Sr3MoO6 (strontium molybdenum oxide) [#148]
functional: DFT (r2SCAN)
mean Bader basin volume V_Bader of Sr: 17.5 Å³
mean Bader basin volume V_Bader of Mo: 8.6 Å³
mean Bader basin volume V_Bader of O: 16.4 Å³

La2ZnInSe5 (lanthanum zinc indium selenide) [#36]
functional: r2SCAN+rVV10
mean Bader basin volume V_Bader of La: 21.7 Å³
mean Bader basin volume V_Bader of Zn: 13.4 Å³
mean Bader basin volume V_Bader of In: 20.6 Å³
mean Bader basin volume V_Bader of Se: 29.7 Å³

Sc7Ru2Te2 (scandium ruthenium telluride) [#44]
functional: DFT (r2SCAN)
mean Bader basin volume V_Bader of Sc: 13.4 Å³
mean Bader basin volume V_Bader of Ru: 37.3 Å³
mean Bader basin volume V_Bader of Te: 36.9 Å³

Eu4AsSe3 [I4/mmm]
functional: r2SCAN+rVV10
mean Bader basin volume V_Bader of Eu: 20.1 Å³
mean Bader basin volume V_Bader of As: 37.4 Å³
mean Bader basin volume V_Bader of Se: 35.0 Å³

Mn2Co2Ir2AlSi [P-4m2]
functional: DFT (r2SCAN)
mean Bader basin volume V_Bader of Mn: 9.5 Å³
mean Bader basin volume V_Bader of Co: 11.9 Å³
mean Bader basin volume V_Bader of Ir: 21.1 Å³
mean Bader basin volume V_Bader of Al: 4.9 Å³
mean Bader basin volume V_Bader of Si: 10.2 Å³

MgMo3S4 (magnesium molybdenum sulfide) [#2]
functional: DFT (r2SCAN)
mean Bader basin volume V_Bader of Mg: 6.0 Å³
mean Bader basin volume V_Bader of Mo: 13.4 Å³
mean Bader basin volume V_Bader of S: 24.0 Å³

SrCa3Ni8 [R3m]
functional: DFT (r2SCAN)
mean Bader basin volume V_Bader of Sr: 16.2 Å³
mean Bader basin volume V_Bader of Ca: 12.5 Å³
mean Bader basin volume V_Bader of Ni: 16.4 Å³

ZrGeTeSe3 [#36]
functional: r2SCAN+rVV10
mean Bader basin volume V_Bader of Zr: 13.7 Å³
mean Bader basin volume V_Bader of Ge: 18.5 Å³
mean Bader basin volume V_Bader of Te: 35.6 Å³
mean Bader basin volume V_Bader of Se: 29.2 Å³